LDA predicts that Mg6BiAs3 (#8) has a ΔE_mix vs. P-3m1 Mg3Bi2 and P-3m1 Mg3As2 of 25.72 meV/atom.